According to r2SCAN meta-GGA, the zirconium tantalum cobalt hydride ZrTaCo<sub>2</sub>H<sub>6</sub> (space group No. 38) has a formation energy of -0.3 eV per atom.